Calculated properties

With r2SCAN, we obtain for LiRuO3 in P21/m a unit-cell volume of 115.2 Å³ and a number of atoms in the cell of 10.
Calculations on ordered Ta0.5Nb0.5Au4 in No. 83 with MACE-MPA-0 (machine-learned potential) yield a volume of the unit cell (10 atoms) of 176.5 Å³.